Mg$_{2}$NiAuN (space group P4/mmm); DFT (r2SCAN); L* (CIELAB colour): 82; colour parameter a*: -3; colour coordinate b*: 2; chroma (C*$_{ab}$): 3
AuBC$_{4}$N$_{4}$ (space group P$\bar{4}$3m); MS2 (remark: doubtful); direction-averaged hole mass m$_{h}$ (harmonic mean): 3.326 m0
Ag$_{5}$Cu (space group Pmmm); AM05; electronic DOS in a window of about ±0.2 eV centered on the Fermi energy: 0.270 states/eV per atom
Hf$_{2}$ZrS$_{3}$Se$_{3}$ (space group Cm); r2SCAN+D3(BJ); calculated band gap: 0.9 eV
C2HgN2Se2 (space group C2/m), at 2 GPa; r2SCAN+D3(BJ); direction-averaged hole mass m$_{h}$ (harmonic mean): 0.821 m0
CaIrF$_{6}$ (space group R$\bar{3}$); DFT (r2SCAN); calculated band gap: 0.5 eV
Y$_{3}$Te$_{2}$Se$_{2}$ (space group C2/m); r2SCAN+rVV10; density: 5.50 g/cm^3; energy relative to competing phases: 6 meV/atom; E$_{coh}$: 5.27 eV atom⁻¹; electronic density of states at the Fermi level N(E$_{F}$): 0.28 per eV per atom
ZrWO$_{5}$ (space group P4/n); r2SCAN+U; total magnetic moment per atom: 0.0 μB/atom
TaMoN2 (space group P-3m1); AM05 (remark: doubtful: it includes the strain energy of another functional's geometry); E$_{f}$: -1.0 eV atom⁻¹
CuMg(SO$_{4}$)$_{2}$ (space group P2$_{1}$/c); DFT (r2SCAN); phonon cut-off frequency ν$_{max}$: 1286 cm-1; highest LO phonon frequency at Γ: 1286 cm-1; ⟨ω$_{ph}$⟩: 510 cm-1; Debye temperature from the first moment of the phonon density of states: 979 K; largest frequency gap in the phonon band structure: 243 cm-1; vibrational energy at 0 K: 94.9 meV/atom
NbWMo$_{2}$ (space group Immm); DFT (r2SCAN); V$_{zz}$(Mo): 0.77 ×10²¹ V/m²; η$_{Q}$(Mo): 0.50; absolute value of the nuclear quadrupole coupling constant of molybdenum: 0.409 MHz; highest Mo NQR frequency: 0.117 MHz
KZrVF$_{7}$ (space group Pnna); r2SCAN+U; elastic tensor component C$_{44}$: 14.1 GPa; elastic tensor component C$_{55}$: 33.8 GPa; elastic tensor component C$_{66}$: 16.0 GPa